Calculations on Co2Ga2Sn (P-3m1) with DFT-r2SCAN yield a largest local spin moment inside an integration sphere of 0.64 μ_B.
Calculations on Na2Ti2As2O (I4/mmm) with BLYP yield a spin moment per Ti atom of 0.33 μ_B.
Calculations on Fr2VBr6 (I4/mmm, #139) with r2SCAN+U+rVV10 yield a computed E_gap of 0.78 eV.
Calculations on V2PtC (R-3m) with DFT-r2SCAN yield a reflectance dip wavelength of 450 nm and a R at the reflectance dip of 53 %.